Computed values

r2SCAN+rVV10 predicts that KSr$_7$As$_3$Te$_3$ (space group No. 146) has a volume of the unit cell (hexagonal axes, Z = 3) of 1363 Å³ and a volume per atom of 32.45 Å³. DFT-PBE gives YPt$_2$ (space group No. 227) a unit-cell volume of 454.0 Å³ and a number of formula units Z of 8. DFT (LDA) gives MnPt3O8 (space group R-3m) (remark: not the ground state) a unit cell volume (hexagonal axes, 36 atoms) of 404.7 Å³ and a volume per atom of 11.24 Å³. DFT-r2SCAN gives Y$_8$CoNi$_8$Bi$_7$ (space group No. 216) a cell volume V (96 atoms) of 2120 Å³.